First-principles data

ZrO2 [P42/nmc] by r2SCAN => static dielectric constant 56 [measured: static permittivity = 26 (tetragonal, ceramic, 298 K, at 100 kHz)]
Zr3ZnN [Cmcm] by r2SCAN => resistivity × MFP, worst axis 51.0 ×10⁻¹⁶ Ω m²
β-gallium oxide [C2/m], O-vacancy-assisted migration of O-site F, +3 charge state by r2SCAN (remark: The guest and the vacancy have formal charges of one sign, so they may repel, and be kept together only by the definition) => barrier to migration in the [0 1 0] direction 1.29 eV, highest solute-jump saddle-point energy Esp 1.29 eV, upper bound on the migration barrier in the (1 0 0) plane 1.76 eV, Em (3D, upper bound) 3.16 eV
amorphous 77Al2O3–23La2O3 (mol%) by r2SCAN+rVV10 (remark: a learned potential made the glass) => harmonic specific heat at 100 K 0.200 kJ/(kg K), harmonic specific heat at 150 K 0.318 kJ/(kg K), harmonic specific heat at 200 K 0.417 kJ/(kg K), harmonic specific heat at 250 K 0.496 kJ/(kg K), harmonic specific heat at room temperature 0.559 kJ/(kg K), harmonic specific heat at 400 K 0.643 kJ/(kg K)
RaYb2Mn2O7 [I4/mmm] by r2SCAN+U => calculated band gap Eg 0.0 eV
Y2Ag4Al3 [Fmmm] by r2SCAN => EFG tensor eigenvalue Vzz for Y 1.06 ×10²¹ V/m², EFG asymmetry parameter η at the Y site 0.87, EFG tensor eigenvalue Vzz for Ag 4.01 ×10²¹ V/m², EFG asymmetry parameter η at the Ag site 0.42
Ti8Fe6IrRh [I4/mmm] by PBEsol => vt (polycrystal) 3.130 km s⁻¹, ΘD (elastic) 445.1 K
Fe5Co2 [R-3m] by r2SCAN => magnetic moment at the Co site 1.94 Bohr magnetons
NiIr2Zn [C2/m] by r2SCAN => mean Ni spin moment together with the spin it induces in its surroundings 0.72 Bohr magnetons, mean Ir spin moment together with the spin it induces in its surroundings 0.27 Bohr magnetons
AgMoO2(PO4) [P21/c], native O interstitial, growth conditions most conducive to defect formation by r2SCAN with HSE06 band edges => formation energy at the VBM for charge state 0 2.05 eV, formation energy at the VBM for charge state -2 6.34 eV
TiNbO4 [Cmmm] by r2SCAN, from the optical spectrum => Drude plasma frequency 3.17 eV
TiMoCo6 [P-6m2], under 4 GPa by r2SCAN => mean density of states in a window of roughly ±0.2 eV centred on EF 0.782 states/eV per atom